La1 P1 Pd1 (No. 194) by r²SCAN => unscreened plasma frequency 1.73 eV, v<sub>F</sub>,rms 3.99 ×10⁵ m/s, product of resistivity and mean free path 72.4 ×10⁻¹⁶ Ω m², smallest principal plasma frequency 0.95 eV, ħω_p (max) 2.01 eV, electrical resistivity times electron mean free path (ρ·λ) for transport along the best axis 56.3 ×10⁻¹⁶ Ω m²
Cl6 Na3 Ti1 (No. 14) by r2SCAN+U => hole effective mass m<sub>h</sub>* at 3° from [100] 5.4 m_0, effective hole mass parallel to b 13 m_0
In5 Ni2 Sr1 (No. 71) by r²SCAN => Re(ε) at 633 nm -4.8, imaginary dielectric function ε<sub>2</sub>(633 nm) 17
Ni1 Pt1 Rh2 (No. 123) by r2SCAN with spin–orbit coupling => Pt orbital moment for magnetization along the c axis 0.060 μ_B
Eu5Nb4O15 (P-3m1) by r²SCAN => O 2p PDOS per atom integrated over occupied states 4.8, centre of gravity of the occupied O 2p states with respect to the Fermi energy -5.32 eV
CaAl9ZrO15(BO3) (P63/m) by r²SCAN => effective mass of electrons 1.10 m_0
ZnGa2SiAs4 (I-42m), P on Si's site by r2SCAN with HSE06 band edges => unpaired-electron count n<sub>unp</sub> at a net charge of +1 0.00, unpaired-electron count n<sub>unp</sub> at a net charge of 0 1, unpaired-electron count n<sub>unp</sub> at a net charge of -1 0.00
C22H18CdN8O8 (P-1) by r2SCAN+rVV10 => effective mass of electrons 9.50 m_0
Ir1 Pd1 Si2 (No. 11), (110)-oriented surface, film 8.8 angstroms in thickness by PET-OMat-S (machine-learned potential) => surface energy σ 1.67 J/m2
largely disordered PdY on amorphous ZrO2 by r²SCAN (remark: a learned potential made the glass) => work function of the metal surface exposed by separating the interface 3.009 eV, unrelaxed interfacial separation energy per unit area 4.055 J/m2
Mn3NiAl4 (P4/mmm) by r²SCAN => Bader partial charge averaged over Mn sites -0.53 e, Bader partial charge averaged over Ni sites -2.00 e, Bader partial charge averaged over Al sites 0.90 e
Mg3 Zr2 (No. 166) by r²SCAN => optical absorption per unit volume of a small spherical particle in water between 400 and 700 nm 14 μm²/μm³, optical absorption per unit volume of a small spherical particle in water between 700 and 1350 nm 2.8 μm²/μm³
BaLaGa3O7 (Cmm2) by r²SCAN => enthalpy of formation -2.67 eV atom⁻¹
Al1 Au2 Ta1 (No. 194) by EAM (force field) (remark: doubtful: it relaxed to a cell whose proportions differ from the given one's by over 8%; without LO-TO splitting) => maximum zone-center phonon frequency (no LO-TO splitting) 254 cm⁻¹
Ta2Rh9Cu (P4/mmm) by r²SCAN => perceptual lightness L* 83, CIELAB a* 4, b* -1, C* value in CIELAB color space 4
Mn1 O11 Rb2 U3 (No. 167) by HSE06 => calculated bandgap energy 3.09 eV
CaMgSn (P21/m) by r²SCAN => effective hole mass parallel to b 0.24 m_0, hole effective mass m<sub>h</sub>* at 29° from [100] 0.46 m_0, [101] hole mass 0.58 m_0
Ba1 La2 O6 Sn1 (No. 148) by WC => θ<sub>D</sub> from the mean sound velocity 328.5 K
As2 Mg1 O8 Zn2 (No. 14), temp. 300 K by r²SCAN => cubic anharmonicity of the forces at classical thermal amplitudes as a percentage of the harmonic term 15, percent 4-phonon contribution to τ⁻¹ of heat-carrying phonons 15, off-diagonal contribution to lattice thermal conductivity in percent 18
Ag1 Ga1 Te3 Zn1 (No. 8), temp. 300 K by r2SCAN+rVV10 => κ<sub>L</sub> ∥ a (within one 100 nm grain) 1.3 W/(m·K), phonon thermal conductivity in the b direction inside one 100 nm grain 2.3 W/(m·K), grain-interior phonon thermal conductivity parallel to c at 100 nm grain size 1.3 W/(m·K)
Au1 In4 Pd2 (No. 12) by r²SCAN => enthalpy of formation -0.42 eV atom⁻¹
Cs1 O3 Y1 Zn1 (No. 63) by r²SCAN => Cs 5p PDOS per atom integrated over occupied states 5.9, normalized first moment of the occupied Cs 5p projected density of states about the VBM -7.37 eV, Y 4d PDOS per atom integrated over occupied states 1.3, normalized first moment of the occupied Y 4d projected density of states about the VBM -2.33 eV, Zn 3d PDOS per atom integrated over occupied states 9.9, normalized first moment of the occupied Zn 3d projected density of states about the VBM -4.98 eV
rhombohedral Sb2Te3 (R-3m), Te on Sb's site, in the growth that favours it most by r2SCAN+rVV10 with HSE06 band edges => formation energy at the VBM for charge state +1 0.50 eV, formation energy at the VBM for charge state -1 0.71 eV
Cu2 S2 Se2 Si1 Zn1 (No. 5) by r²SCAN (remark: signs depend on the cell's orientation) => lattice contribution to the linear electro-optic coefficient r<sub>63</sub> 0.42 pm/V, lattice contribution to the linear electro-optic coefficient r<sub>52</sub> 0.38 pm/V, lattice contribution to the linear electro-optic coefficient r<sub>32</sub> 0.42 pm/V, lattice contribution to the linear electro-optic coefficient r<sub>12</sub> -0.39 pm/V, lattice contribution to the linear electro-optic coefficient r<sub>43</sub> 0.28 pm/V, lattice contribution to the linear electro-optic coefficient r<sub>61</sub> -0.16 pm/V